Calculated properties

Within r²SCAN, Hg6MgSe5Te2 (space group R3m, no. 160) is found to have a unit-cell volume (hexagonal axes, Z = 3) of 1296 Å³.